Simulation summary

Calculations on palladium gallium telluride (Pd₈GaTe₂) (C2/m, monoclinic) with r²SCAN yield a distance to the convex hull of 20 meV per atom, a cohesive energy per atom of 4.01 eV/atom, a DOS at EF of 0.37 per eV per atom, a γ_band of 9.7 mJ/(mol K²), a crystal density of 10.67 g/cm^3 and a ΔEf with SOC of -0.349 eV/atom.

Calculations on intermetallic Ti₅Co₃ (P4/mmm, tetragonal) with PBEsol+DMFT yield an electronic specific heat coefficient of 27.920 mJ/(mol K²).